First-principles data

formula  space group  functional  remark  result
rock salt NbC  -  rVV10  -  unit cell volume 93.60 Å³; number of atoms in the cell 8; volume per atom 11.70 Å³
Mo2 Se6 W1  P3m1  rev-vdW-DF2  -  cell volume V (9 atoms) 185.1 Å³
Hf1 N3 V1 Zr1  P3m1  PBEsol  doubtful  conventional cell volume (6 atoms) 63.30 Å³
Hf1 N4 Zr2  Fd-3m  r2SCAN  -  cell volume V 755.4 Å³; number of formula units Z 8
Co3 Y4  P-3  r2SCAN  -  conventional cell volume 462.6 Å³; number of atoms in the cell 21
dittmarite-type KH2MnPO5  -  PET-OMat-S (machine-learned potential)  not the ground state  cell volume V (Z = 2) 240.5 Å³
Ni3 Pd1 Si4  P21/m  r2SCAN  -  volume of the conventional unit cell 202.2 Å³; number of atoms in the cell 16
Pt1 Sr2 Zn1  Amm2  LDA  -  cell volume (8 atoms) 209.6 Å³; volume per atom 26.19 Å³
Ca8 In1 Ir2  C2  r2SCAN  -  cell volume V (22 atoms) 693.2 Å³
As1 In3 P2  Pmn21  PBEsol  -  conventional cell volume (Z = 2) 315.6 Å³
ordered Sn0.25Si0.75  R3m  PET-OMAD-S (machine-learned potential)  -  cell volume V (hexagonal axes, 24 atoms) 558.8 Å³; volume per atom 23.28 Å³
Rb2Pt3S4  Fmmm  r2SCAN  -  unit cell volume (Z = 4) 914.3 Å³
Pt1 Se4 Zr1  P2/c  PET-MAD-S 1.6+D3(BJ) (machine-learned potential)  -  conventional cell volume 282.3 Å³; number of atoms in the cell 12; volume per atom 23.52 Å³
V7S12  C2/m  r2SCAN+rVV10  -  cell volume (38 atoms) 633.1 Å³
In1 Se3 Zr1  P-3m1  r2SCAN+rVV10  -  unit cell volume (10 atoms) 270.1 Å³
ordered Ba2Al0.5In0.5SnAs  Pm  MACE-MPA-0 (machine-learned potential)  -  unit cell volume 375.6 Å³; number of atoms in the cell 10
Ta3SiGe5  C2  PBEsol  -  volume of the unit cell (Z = 2) 280.3 Å³
Be1 Te3 Zn2  Cc  HSE06  -  volume of the unit cell 637.9 Å³; number of formula units Z 4
Cl3 Li2  R-3c  PBEsol  -  unit cell volume (hexagonal axes, 30 atoms) 554.6 Å³
Ag1 Sc2 Zn2  P4/mbm  r2SCAN  -  unit cell volume (Z = 2) 185.0 Å³
S6 Sn1 Ti1 Zr1  R3  PET-MAD-S 1.6+D3(BJ) (machine-learned potential)  -  unit cell volume (hexagonal axes) 587.1 Å³; number of atoms in the cell 27
As1 Bi2 In2 Na2 Sb5  Pm  r2SCAN  -  unit cell volume 403.1 Å³; number of formula units Z 1
O2 Th1  P42/mnm  r2SCAN  -  cell volume V (6 atoms) 103.8 Å³
pyrite-type OsS2  Pa-3  r2SCAN  -  unit-cell volume 179.4 Å³; number of atoms in the cell 12